DFT results

Formula  Symmetry  experiment  Theory  Remark  Result
ordered Rb2PtAs0.5P0.5  Amm2  -  r²SCAN+rVV10  -  energy above the ground-state hull 15 meV/atom; E_coh per atom 3.30 eV/atom; total DOS at the Fermi energy 0.19 per eV per atom; γ_band 1.84 mJ/(mol K²); density ρ 6.07 g/cc; ΔHf (incl. SOC) -0.509 eV/atom
SrMg2Zn3  P6/mmm  -  a learned potential, harmonic, at constant volume, without any electrons' part, on a structure that the potential relaxed and DFT didn't  -  MLIP harmonic CV(298 K) 143.4 J/(mol K)
L12 Ir3Ta  Pm-3m  -  DFT (r2SCAN)  -  S_vib(50 K) 10.4 J/(mol K); S_vib(100 K) 45.2 J/(mol K); S_vib(200 K) 102.0 J/(mol K); S_vib(298 K) 139.2 J/(mol K); S_vib(600 K) 207.2 J/(mol K); S_vib(1000 K) 258.0 J/(mol K)
melt-quenched amorphous S0.37Sb0.33Ge0.3  -  -  r²SCAN+rVV10  a learned potential made the glass  vibrational entropy (300 K) 4.51 k_B per atom; ZPE 30.9 meV/atom
ordered Ta0.5Nb0.5W0.5Mo0.5  F-43m  -  DFT (PBEsol)  -  wavenumber of the lowest-lying optical phonon at the Brillouin zone centre (negative if imaginary) 175.1 1/cm; orientation-averaged linear thermal expansion coefficient αL(300 K) 5.466 ppm/°C; average Grüneisen parameter at room temperature 1.691; isobaric heat capacity Cp at room temperature 48.22 J/(mol K); S at 298.15 K 63.52 J/(mol K)
wurtzite boron monophosphide (BP)  -  BP (F-43m): linear thermal expansion coefficient 3.6 10⁻⁶/K (300 K), standard entropy 27 J/(mol K); BP (zincblende, F-43m): heat capacity 7.5 cal/(mol K)  PET-OMAD-S (machine-learned potential)  -  orientation-averaged linear thermal expansion coefficient αL(300 K) 2.340 ppm/°C; average Grüneisen parameter at room temperature 0.528; isobaric heat capacity Cp at room temperature 30.22 J/(mol K); S at 298.15 K 21.68 J/(mol K)
Co4Si  P-1  -  DFT (r2SCAN)  -  energy above the ground-state hull 73 meV/atom; E_coh per atom 4.83 eV/atom; total DOS at the Fermi energy 0.73 per eV per atom; γ_band 8.65 mJ/(mol K²); density ρ 8.23 g/cc
Cu2ZnO4  I41/amd  -  DFT (r2SCAN)  -  heat capacity Cv at 50 K 20.3 J/(mol K); heat capacity Cv at 100 K 53.9 J/(mol K); heat capacity Cv at 200 K 102.2 J/(mol K); heat capacity Cv at 298 K 130.2 J/(mol K); heat capacity Cv at 600 K 161.0 J/(mol K); heat capacity Cv at 1000 K 169.4 J/(mol K)
Cr6GaAs  R-3  -  DFT (r2SCAN)  -  energy above the ground-state hull 165 meV/atom; E_coh per atom 3.30 eV/atom; total DOS at the Fermi energy 0.21 per eV per atom; γ_band 3.92 mJ/(mol K²); density ρ 6.52 g/cc
ZnInVF6  C2  -  r²SCAN+U  -  heat capacity Cv at 50 K 61.2 J/(mol K); heat capacity Cv at 100 K 111.6 J/(mol K); heat capacity Cv at 200 K 170.1 J/(mol K); heat capacity Cv at 298 K 195.3 J/(mol K); heat capacity Cv at 600 K 216.0 J/(mol K); heat capacity Cv at 1000 K 221.4 J/(mol K)
olivine-type SnMn2Se4  -  -  r²SCAN+rVV10  -  heat capacity Cv at 50 K 70.0 J/(mol K); heat capacity Cv at 100 K 126.7 J/(mol K); heat capacity Cv at 200 K 159.6 J/(mol K); heat capacity Cv at 298 K 167.3 J/(mol K); heat capacity Cv at 600 K 172.9 J/(mol K); heat capacity Cv at 1000 K 173.6 J/(mol K)
LaSF  P63/mmc  -  DFT (r2SCAN)  -  S_vib(50 K) 8.1 J/(mol K); S_vib(100 K) 27.9 J/(mol K); S_vib(200 K) 64.2 J/(mol K); S_vib(298 K) 90.6 J/(mol K); S_vib(600 K) 140.4 J/(mol K); S_vib(1000 K) 177.9 J/(mol K)